DFT results

Task: estimate the r²SCAN+rVV10 result for Al2GaSb3 (#9) (300 K).
Answer: κL,a 42 W/m·K, κL,b 40 W/m·K and κph ∥ c 40 W/m·K

Q: What does r²SCAN+rVV10 give for ordered GaSe0.5S0.5 (#164) (300 K)?
A: The κL,a is 28 W/m·K, the κL,b is 28 W/m·K and the κph ∥ c is 1.8 W/m·K.

Q: What does r²SCAN+rVV10 give for MgRb6S4 (#186) (300 K)?
A: The κL,a is 0.90 W/m·K, the κL,b is 0.90 W/m·K and the κph ∥ c is 0.94 W/m·K.

Q: What does r2SCAN give for half-Heusler LuPtSb (F-43m) (at 300 K)?
A: The lattice thermal conductivity is 7.8 W/m·K, the phonon thermal conductivity of the isotopically pure crystal is 7.9 W/m·K, the phonon thermal conductivity for a grain size of 100 nm is 5.1 W/m·K, the lattice heat diffusivity is 4.5 mm²/s, the CV per unit volume is 1.76 MJ/(m³ K) and the heat-capacity-weighted mean anharmonic linewidth relative to frequency (%) is 0.69.

Task: estimate the r2SCAN result for K2Cs2TeO5 (#136) (300 K).
Answer: κL,a 0.68 W/m·K, κL,b 0.68 W/m·K and κph ∥ c 0.98 W/m·K

Task: estimate the r2SCAN result for GaNiEr3S7 (#173) (600 K).
Answer: lattice thermal conductivity 0.93 W/m·K, phonon thermal conductivity of the isotopically pure crystal 0.94 W/m·K, phonon thermal conductivity for a grain size of 100 nm 0.79 W/m·K, lattice heat diffusivity 0.45 mm²/s, CV per unit volume 2.04 MJ/(m³ K) and heat-capacity-weighted mean anharmonic linewidth relative to frequency (%) 4.7

Task: estimate the r²SCAN+U result for MnVP2O8F2 (#2) (300 K).
Answer: lattice thermal conductivity 6.3 W/m·K, phonon thermal conductivity of the isotopically pure crystal 6.3 W/m·K, phonon thermal conductivity for a grain size of 100 nm 4.7 W/m·K, lattice heat diffusivity 2.7 mm²/s, CV per unit volume 2.33 MJ/(m³ K) and heat-capacity-weighted mean anharmonic linewidth relative to frequency (%) 1.8

Q: What does r2SCAN give for β-Y2NCl3 (C2/m) (at 300 K)?
A: The lattice thermal conductivity is 4.0 W/m·K, the phonon thermal conductivity of the isotopically pure crystal is 4.1 W/m·K, the phonon thermal conductivity for a grain size of 100 nm is 3.0 W/m·K, the lattice heat diffusivity is 2.5 mm²/s, the CV per unit volume is 1.60 MJ/(m³ K) and the heat-capacity-weighted mean anharmonic linewidth relative to frequency (%) is 1.7.